First-principles data

Calculations on Na6WN4 (P63mc) with r²SCAN shifted to the HSE06 gap yield an ordinary index n$_o$ at 589 nm (E ⊥ c) of 2.15 and a c-axis refractive index at 589 nm of 2.10.
Calculations on La1 Si3 Ti1 (P6$_3$/mmc, #194) with r2SCAN yield a La-5d N(E$_F$) per eV per La atom of 0.17, a La-4f N(E$_F$) per eV per La atom of 0.085, a Ti-3d N(E$_F$) per eV per Ti atom of 0.64 and a Si-3p N(E$_F$) per eV per Si atom of 0.13.
With r2SCAN, we obtain for Cs2 I6 O18 Zr1 (R$\bar{3}$, #148) (evaluated at temperature T = 300 K) a frequency at which the normalised accumulated lattice thermal conductivity reaches 50% of 28 cm-1 and a frequency at which the normalised accumulated lattice thermal conductivity reaches 90% of 192 cm-1.
With r²SCAN+rVV10, we obtain for the (010) surface of In2Te2Se (Cc) (ending in TeSe over In) a surface energy σ of 0.41 J/m2.
With r²SCAN+U, we obtain for Ag1 As1 Ni1 O5 (P$\bar{1}$, #2) a 4d-projected electron count per Ag site in the occupied bands of 9.3, a centroid of the occupied Ag 4d PDOS (E$_{VBM}$ = 0) of -3.29 eV, a 3d-projected electron count per Ni site in the occupied bands of 8.0, a centroid of the occupied Ni 3d PDOS (E$_{VBM}$ = 0) of -3.42 eV, a 4s-projected electron count per As site in the occupied bands of 0.5 and a centroid of the occupied As 4s PDOS (E$_{VBM}$ = 0) of -9.42 eV.
With r²SCAN+U, we obtain for orthorhombic perovskite scandium chromite a volume per atom of 10.0 A^3/atom.
Calculations on Pt7 Sr3 Zn2 (R$\bar{3}$m, #166) with r2SCAN (remark: metallic, and in good metals electrons carry most of the heat) yield a B/G ratio of 2.36, a longitudinal acoustic velocity of 4.02 km s⁻¹, a v$_t$ of 2.09 km s⁻¹, a mean sound speed of 2.34 km s⁻¹, a T$_D$ of 261 K and a minimum lattice thermal conductivity κ$_{min}$ of 0.64 W m-1 K-1.
Calculations on Mn1 Ni5 Rh4 (C2/m, #12) with r2SCAN yield an electric field gradient V$_{zz}$ at Mn of 1.50 ×10²¹ V/m², a η$_Q$(Mn) of 0.85, a magnitude of C$_Q$(Mn) of 12.0 MHz and a highest NQR transition frequency for Mn of 3.24 MHz.
Calculations on C1 S2 V2 (P$\bar{3}$m1, #164) with rMS-RPBEl yield a DOS near E$_F$ (about ±0.2 eV) of 0.306 states/eV per atom.
Calculations on interstitial O in β-TaON (P21/c) with DD-RSH-CAM yield an E(4+/3+) - E$_{VBM}$ of 0.81 eV, an E$_{CBM}$ - E(4+/3+) of 2.58 eV, an E(3+/2+) - E$_{VBM}$ of 1.01 eV and an E$_{CBM}$ - E(3+/2+) of 2.37 eV.
Calculations on stannite copper magnesium tin sulfide with r2SCAN yield a Cu root mean square displacement (1D RMSD) at 298 K of 0.133 angstrom, a Mg root mean square displacement (1D RMSD) at 298 K of 0.113 angstrom, a Sn root mean square displacement (1D RMSD) at 298 K of 0.096 angstrom and a S root mean square displacement (1D RMSD) at 298 K of 0.102 angstrom.
With strained cells' levels (r²SCAN, without spin-orbit coupling), we obtain for AgScSe2 (Fd-3m) (temperature: 300, bands: hse06, carriers: holes, doping: 19) a hole deformation potential of 2.8 eV.
With PBEsol, we obtain for Sn4Ge2Se3Te3 (P2/m) (+1% biaxial strain in the (001) plane) a volume per atom of 27.1 A^3/atom.
With r2SCAN, we obtain for neutral $\mathrm{N_{C}}$ in C1 N1 Ti6 (P$\bar{3}$1c, #163) (simulation box of 48 atoms) an average outward relaxation of the first-neighbor shell around the defect of -0.028 angstrom and a maximum atomic displacement in the host lattice of 0.034 angstrom.
With r2SCAN, we obtain for Zr2PdZn3 (Fmmm) an interband imaginary permittivity ε″ at 0.5 eV of 53, an interband imaginary permittivity ε″ at 0.75 eV of 39, an interband imaginary permittivity ε″ at 1 eV of 33, an interband imaginary permittivity ε″ at 1.25 eV of 36, an interband imaginary permittivity ε″ at 1.5 eV of 35 and an interband imaginary permittivity ε″ at 2 eV of 26.
With r2SCAN, we obtain for Sc2 Ti1 Zn6 (P6/mmm, #191) an unscreened Drude plasma energy of 4.54 eV, a minimum unscreened plasma energy over polarizations of 3.66 eV, an energy of the lowest-lying plasmon of 14.34 eV, a Q$_{LSP}$ (−ε′/ε″) at 633 nm of 0.29, a solar absorptivity of the opaque material of 43 % and a VLT (10 nm film) of 32 %.